Calculated properties

DFT-r2SCAN run on trigonal Al₃PAsSb in P3m1, #156 finished: bulk modulus = 71 GPa